Computed values

crystal; space group; case; method; remark; result
CoO2; C2/m; -; r²SCAN+U+rVV10; -; "elastic stiffness C44 10.7 GPa; elastic stiffness C55 12.4 GPa; elastic stiffness C66 122 GPa; elastic stiffness C15 -4.8 GPa; elastic stiffness C25 5.5 GPa; elastic stiffness C35 0.0 GPa"
Ni3PtRu2Mn2; C2/m; same cell size and shape as Mn2Fe2PtNi3; GGA-PBEsol; -; "average distance from each atom to its closest neighbor 2.534 Å; Ru-site bond length averaged over the 12 nearest neighbours 2.543 Å"
AlGaIn2O4; I-4; -; GGA-PBEsol; -; electron band mass 0.49 mₑ
GdB6; Pm-3m; -; r²SCAN+D4; in its own antiferromagnetic order; magnetization M 0.00 μB per atom
Cu2BaO2; I4_1/amd; -; r²SCAN; -; "shortest Cu–O distance 1.83 Å; shortest Ba–O distance 2.63 Å"
Cu2BaSi2O7; Pnma; (001) slab, top layer 2 O, then BaO2 (out of BaSi2O2), O, 2 Si (out of BaSi2O2) and 2 Cu, from the bulk band edges; r²SCAN; -; surface electron affinity 5.04 eV
Si2ON2; Cmc21; Sb on Si's site; r²SCAN with HSE06 band edges; further charges may be stable; "(0/−1) level relative to the valence band maximum 3.57 eV; (0/−1) level's depth below the conduction band minimum 3.04 eV; (−1/−3) level relative to the valence band maximum 5.71 eV; (−1/−3) level's depth below the conduction band minimum 0.90 eV"
Rh2CoSr2; P-3m1; -; r²SCAN; -; formation enthalpy -0.14 eV per atom
ZnOs2U2; Immm; -; r²SCAN; -; "absorptive part of the interband relative permittivity at 0.5 eV 79; absorptive part of the interband relative permittivity at 0.75 eV 48; absorptive part of the interband relative permittivity at 1 eV 40; absorptive part of the interband relative permittivity at 1.25 eV 36; absorptive part of the interband relative permittivity at 1.5 eV 34; absorptive part of the interband relative permittivity at 2 eV 28"
InYbEuS4; Pnma; -; r²SCAN+rVV10; -; formation enthalpy -1.79 eV per atom
WPdSrO6; P312; -; r²SCAN; signs depend on the cell's orientation; "piezoelectric charge constant (d14) -6.5 pC/N; piezoelectric charge constant (d22) -3.1 pC/N"
AgPdSbO4; Imma; -; r²SCAN; -; "silver electric field gradient (V_zz) -6.98 ×10²¹ V/m²; Ag quadrupolar asymmetry parameter η_Q 0.00; antimony electric field gradient (V_zz) -9.15 ×10²¹ V/m²; Sb quadrupolar asymmetry parameter η_Q 0.34; magnitude of e²qQ/h at the Sb site 120 MHz; max. NQR freq. (Sb) 35.2 MHz"